At the DFT (r2SCAN) level, Li2Zr5Se8 (lithium zirconium selenide) [No. 12] shows a conventional cell volume (Z = 2) of 634.5 Å³.
According to HISS, Ta2WO8 (tantalum tungsten oxide) [No. 8] has a unit cell volume of 298.5 Å³ and a number of atoms in the cell of 22.
At the rVV10 level, As4 Ge1 S1 Te6 [No. 164] shows a unit cell volume (12 atoms) of 337.9 Å³.
According to r2SCAN+rVV10, HgIn2NbF6 (mercury indium niobium fluoride) [No. 147] has a unit cell volume (Z = 1) of 173.6 Å³ and a volume per atom of 17.36 Å³.
At the DFT (PBE) level, As1 K2 O6 Ta1 [No. 225] shows a volume of the unit cell of 470.7 Å³, a number of atoms in the cell of 40 and a volume per atom of 11.77 Å³.
At the DFT (PBEsol) level, Cd2 Cs1 Na2 O4 Rb1 [No. 5] shows a unit cell volume of 368.4 Å³, a number of formula units Z of 2 and a volume per atom of 18.42 Å³.
At the MACE-MPA-0 (machine-learned potential) level, B2 Ge1 Hg1 O6 [No. 148] shows a unit-cell volume (hexagonal axes, Z = 3) of 313.6 Å³.
At the DFT (r2SCAN) level, Sc3Ir intermetallic [No. 63] shows a cell volume V of 341.1 Å³ and a number of atoms in the cell of 16.
According to PET-MAD-S 1.6 (machine-learned potential), Al1 Cu2 S3 Se1 Tl1 [No. 1] has a volume of the unit cell (8 atoms) of 168.3 Å³ and a volume per atom of 21.04 Å³.
At the DFT (r2SCAN) level, WSnTeSe3 [C2/m] shows a volume of the unit cell (24 atoms) of 678.9 Å³.
According to hybrid DFT (HSE06), I1 O5 Sb1 [No. 15] has a conventional cell volume (28 atoms) of 378.6 Å³.
According to DFT (r2SCAN), TiO2 [P42/nmc] has a unit-cell volume (Z = 2) of 58.99 Å³.
According to BLYP, spinel ZnCr2O4 has a cell volume (56 atoms) of 608.2 Å³.
According to DFT (r2SCAN), Cd4SnTe5 [R3m] has a unit-cell volume (hexagonal axes) of 1116 Å³ and a number of atoms in the cell of 30.
According to DFT (r2SCAN), Ag1 Ba1 S2 Sc1 Se1 [No. 63] has a volume of the unit cell of 576.6 Å³ and a number of atoms in the cell of 24.
At the HISS level, LaGdCo6B4 (lanthanum gadolinium cobalt boride) [No. 191] (remark: doubtful) shows a unit-cell volume of 133.0 Å³ and a number of formula units Z of 1.
According to SevenNet-l3i5 (machine-learned potential), Bi1 In2 N1 [No. 156] has a unit cell volume of 194.8 Å³ and a number of formula units Z of 2.
At the DFT (PBE) level, ordered W0.5Mo0.5O3 [No. 99] shows a volume of the unit cell of 115.5 Å³ and a number of atoms in the cell of 8.
At the DFT (PBEsol) level, Mg4Cu3In intermetallic [No. 123] shows a unit cell volume of 133.6 Å³, a number of formula units Z of 1 and a volume per atom of 16.70 Å³.
At the DFT (PBEsol) level, Ba1 O6 Sb1 Sr1 Y1 [No. 82] shows a unit cell volume of 288.0 Å³ and a number of atoms in the cell of 20.
According to PET-OMat-S (machine-learned potential), TiTaGe2 [Pmmm] has a unit-cell volume of 66.43 Å³, a number of atoms in the cell of 4 and a volume per atom of 16.61 Å³.
At the DFT (r2SCAN) level, NbSe4 (niobium selenide) [No. 124] shows a unit cell volume (Z = 2) of 228.2 Å³.
At the r2SCAN+U level, VBrCl [I41md] shows a volume of the unit cell of 589.0 Å³ and a number of atoms in the cell of 24.
According to DFT (r2SCAN), HfZr5GaSb2 (hafnium zirconium gallium antimonide) [No. 38] has a volume of the conventional unit cell of 393.6 Å³ and a number of atoms in the cell of 18.
At the r2SCAN+rVV10 level, PtO2 (platinum oxide) [No. 60] shows a cell volume V (12 atoms) of 127.6 Å³ and a volume per atom of 10.63 Å³.
According to HSEsol, YBiO3 (yttrium bismuth oxide) [No. 161] has a unit-cell volume (hexagonal axes, Z = 6) of 464.1 Å³.
At the SevenNet-l3i5 (machine-learned potential) level, Rb2SnBr2Cl4 [I4/mmm] shows a unit-cell volume (Z = 2) of 600.6 Å³.
According to r2SCAN+rVV10, S4 Sb1 Zr1 [No. 12] has a volume of the conventional unit cell (Z = 2) of 281.2 Å³.
According to DFT (r2SCAN), SrRh6As4 (strontium rhodium arsenide) [No. 187] has a unit cell volume (Z = 1) of 174.2 Å³.
According to MACE-MPA-0 (machine-learned potential), Ag4S3 (silver sulfide) [No. 141] has a volume of the conventional unit cell of 704.0 Å³, a number of formula units Z of 4 and a volume per atom of 25.14 Å³.
At the DFT (PBE) level, half-Heusler LiAuSb shows a conventional cell volume (12 atoms) of 266.0 Å³.
At the DFT (r2SCAN) level, FeSe2 (iron selenide) [No. 12] shows a volume of the conventional unit cell of 307.3 Å³ and a number of atoms in the cell of 18.